Calculated properties

* monoclinic Ge₃O₈Sr₂ [C2/m, #12], carbon on the oxygen site, Wyckoff site 4i, x = 0.09, y = 0, z = 0.4: r2SCAN with HSE06 band edges no-phonon line energy for hole trapping by the defect in charge state +2 2.34 eV, dFC (hole capture, initial charge state +2) 2.32 eV
* monoclinic Li₂Se₃Sn [Cc, #9], antimony on the tin site: r2SCAN+rVV10 with HSE06 band edges zero-phonon transition energy for electron capture by the q = +1 defect 1.14 eV, lattice relaxation energy for electron capture by the +1 charge state 0.50 eV, average phonon energy ⟨ħω⟩ for electron trapping at a defect of charge +1 24 meV, S (Huang–Rhys, lower bound) for e⁻ capture at q = +1 20.6, classical energy barrier to non-radiative electron capture by the defect in charge state +1 0.21 eV, vertical emission energy for radiative electron capture by the +1 state 0.64 eV